DFT results

According to DFT-r2SCAN, LaScO3 [P63/mmc] has a ΔHf of -3.7 eV atom⁻¹.
According to DFT-r2SCAN, Ba6Ge2Bi [Immm, #71] has a volume per atom of 42 Å³ per atom.
At the r²SCAN+rVV10 level, Tl3PaPu3Se8 [R-3m, #166] shows an E above hull of 20 meV/atom, an E_coh per atom of 4.54 eV atom⁻¹, a crystallographic density Dx of 7.72 g/cm3 and a ΔEf with SOC of -1.384 eV atom⁻¹.
At the Boltzmann equation in PET-OMat, on a structure that the potential relaxed and DFT didn't level, chromous sulfide [P42/mmc, #131] (temperature: 300) shows a mean lattice thermal conductivity κL at room temperature (BTE, machine learning potential) of 17.98 W/(m K), a lattice thermal conductivity along the most conductive direction at room temperature from the Boltzmann transport equation with a machine-learned potential of 21.48 W/(m K), a lattice thermal conductivity along the least conductive direction at room temperature (BTE, machine-learned potential) of 10.97 W/(m K), a lattice thermal conductivity anisotropy ratio κ_max/κ_min at room temperature (BTE, machine-learned potential) of 1.96, an isotopically pure mean κL at room temperature (MLIP, BTE) of 18.19 W/(m K) and a phonon ⟨Γ/ω⟩ at room temperature (MLIP, BTE) of 0.86 %.